Task: estimate the DFT-r2SCAN result for YCo4B (P6/mmm).
Answer: nearest neighbours (Co–B) 2.05 Å, nearest neighbours (Co–Co) 2.42 Å and nearest neighbours (Y–Co) 2.90 Å

Q: What does HSE06 with spin–orbit coupling give for electron carriers in barium aluminum telluride (BaAl2Te4) (Cccm)?
A: The Seebeck coefficient at 600 K (doping 1e+18 per cm³) is -436 μV/K, the Seebeck coefficient at 600 K (doping 1e+19 per cm³) is -243 μV/K and the Seebeck coefficient at 600 K (doping 1e+20 per cm³) is -89 μV/K.

Q: What does r²SCAN's bands fitted to HSE06's (with spin-orbit coupling) give for barium copper chloride (BaCuCl3) (Cmcm) (temperature: 900, bands: hse06, carriers: electrons, doping: 19)?
A: The band gap of the bands used, in HSE06 with spin-orbit coupling is 3.95 eV.

Task: estimate the DFT-r2SCAN result for Hf3Co8Ga intermetallic (R3m).
Answer: magnetic moment 0.8 μB per atom

Q: What does DFT-HSE06 give for lithium magnesium plutonium oxide (Li2MgPuO4) (I-4m2)?
A: The theoretical band gap is 3.7 eV.

Q: What does r²SCAN+rVV10 and r²SCAN give for AgBi5Se8 (F-43m)?
A: The strongest infrared line is 153 cm-1, the strongest infrared line's intensity is 2243 km/mol, the total infrared intensity is 4116 km/mol and the highest polar longitudinal frequency is 183 cm-1.

Task: estimate the DFT-r2SCAN result for silver copper oxide (Ag4Cu5O10) (P-1).
Answer: volume 12 Å³ per atom

Task: estimate the HSE06 with spin–orbit coupling result for hole transport in calcium zinc fluoride (Ca2ZnF6) (P21/c) (remark: The holes are so heavy that they may hop rather than move in bands, which the calculation assumes).
Answer: Seebeck coefficient at 900 K (doping 1e+18 per cm³) 885 μV/K, Seebeck coefficient at 900 K (doping 1e+19 per cm³) 686 μV/K, Seebeck coefficient at 900 K (doping 1e+20 per cm³) 488 μV/K and Seebeck coefficient at 900 K (doping 1e+21 per cm³) 290 μV/K

Task: estimate the DFT-r2SCAN result for Ca2MgZn3Al4 (P-4m2).
Answer: elastic constant (C11) 82.0 GPa, elastic constant (C12) 50.7 GPa, elastic constant (C13) 42.6 GPa, elastic constant (C33) 102 GPa, elastic constant (C44) 45.8 GPa and elastic constant (C66) 46.2 GPa

Task: estimate the r²SCAN+U result for Ba2NiOsO6 (Fm-3m).
Answer: formation energy -2.2 eV per atom

Task: estimate the DFT-r2SCAN result for CaFe2O4-type calcium gallate.
Answer: energy above hull 8 meV/atom, cohesive energy 5.18 eV/atom and density 5.63 g/cm³

Task: estimate the r²SCAN+U result for wolframite-type manganese molybdate.
Answer: mean field temperature 40 K, Curie Weiss temperature -8.2 K, magnon bandwidth 6.9 meV, fastest magnon speed 2.0 km/s and slowest magnon speed 0.15 km/s
Measurements on MnMoO4 (C2/m) find a Curie-Weiss temperature of -31 K (single crystal, Curie-Weiss fit above 30 K).

Task: estimate the r²SCAN+rVV10 result for sodium praseodymium neodymium selenide (Na3Pr2NdSe6) (C2/m).
Answer: volume 27 Å³ per atom

Q: What does r²SCAN+rVV10 give for TiSi2(010) [Fddd]/cubic Cs(110)?
A: The work of separation is 0.849 J/m², the shortest distance across is 3.45 Å and the contact potential is 2.11 eV.

Q: What does r²SCAN+U give for strontium vanadium tungsten oxide (Sr2VWO6) (C2/m) (remark: without LO-TO splitting)?
A: The highest zone-center phonon is 778 cm⁻¹.

Q: What does SevenNet-l3i5 (machine-learned potential) give for tin zinc oxide (Sn2ZnO3) (P21/m) (remark: without LO-TO splitting)?
A: The highest zone-center phonon is 486 cm⁻¹.

Q: What does DFT-r2SCAN give for KRh(SeO4)2 (R-3)?
A: The field gradient Vzz (Se) is -7.32 ×10²¹ V/m² and the field gradient's asymmetry (Se) is 0.00.

Task: estimate the DFT-r2SCAN result for lanthanum magnesium carbide (La6Mg23C) (Fm-3m).
Answer: resistivity rise at 300 K 0.36 % per K, resistivity at 77 K 28 μΩ cm, resistivity of 8nm wire along best of three axes at 300 K 220 μΩ cm, current weighted mean free path at 300 K 3.3 nm, Drude lifetime at 300 K 9.3 fs and electronic thermal conductivity by Wiedemann Franz at 300 K 4.4 W/(m K)

Task: estimate the DFT-r2SCAN result for LiTl3Zr2S6 (C2/m).
Answer: electron mass (at 2° from a) 1.1 m_e, electron mass (along b) 1.1 m_e and electron mass (at 2° from the normal to the ab plane) 2.1 m_e

Task: estimate the DFT-r2SCAN result for mercury beryllium telluride (Hg2BeTe3) (Cmc21).
Answer: density 7.22 g/cm³, energy above competing phases 18 meV/atom and cohesive energy 2.19 eV/atom

Task: estimate the r²SCAN+U result for Pu2Br4F (R-3m).
Answer: interband ε2 (0.5 eV) 0.00, interband ε2 (0.75 eV) 0.01, interband ε2 (1 eV) 0.28, interband ε2 (1.25 eV) 0.17, interband ε2 (1.5 eV) 0.16 and interband ε2 (2 eV) 0.27

Q: What does DFT-HSE06 give for LiCO3 (R-3c)?
A: The theoretical band gap is 0.0 eV.

Q: What does DFT-r2SCAN give for a (01-12)-oriented surface of potassium fluoride (K2F) (P-3m1)?
A: The work function is 2.1 eV.

Task: estimate the DFT-r2SCAN result for ZrRuRhZn (Pmmm).
Answer: elastic constant (C44) 97.8 GPa, elastic constant (C55) 96.3 GPa and elastic constant (C66) 87.5 GPa

Task: estimate the DFT-r2SCAN result for Y5Rh2Pt2 (Cmce).
Answer: theoretical band gap with spin-orbit coupling 0.00 eV

Task: estimate the DFT-r2SCAN result for Ba3PdAu2Al9 (P4/nmm).
Answer: magnetic moment 0.0 μB per atom

Task: estimate the DFT-HSE06 result for the cubic perovskite potassium nickel trifluoride(210) surface (terminated by a half layer of KF over NiF2, from the bulk band edges).
Answer: surface electron affinity 0.9 eV

Task: estimate the DFT-PBEsol result for calcium copper boride (CaCu3B) (P-6m2).
Answer: resistivity times mean free path, ρλ (in the basal plane) 15.56 10⁻¹⁶ Ω m², resistivity times mean free path, ρλ (along c) 5.929 10⁻¹⁶ Ω m², Poisson's ratio (Hill average) 0.341, longitudinal speed of sound in a polycrystal 4.897 km/s, transverse speed of sound in a polycrystal 2.406 km/s and elastic Debye temperature 334.9 K

Q: What does r²SCAN with HSE06 band edges give for Ge vacancy in Y4Ti3GeO14 (R-3m) (in the growth that favours it most)?
A: The formation energy with Fermi level at valence band top (charge -4) is 12.81 eV.

Task: estimate the DFT-HSE06 result for a random substitutional alloy of Cu2CdSiSe1.5S2.5 (Pmn21).
Answer: theoretical band gap 2.0 eV

Q: What does DFT-r2SCAN give for CaPbTeO6 (P312)?
A: The electron mass (in the ab plane) is 0.39 m_e and the electron mass (along c) is 0.57 m_e.

Task: estimate the PET-OMat-S (machine-learned potential) result for In4Sb3As (P3m1).
Answer: formation energy -0.1 eV per atom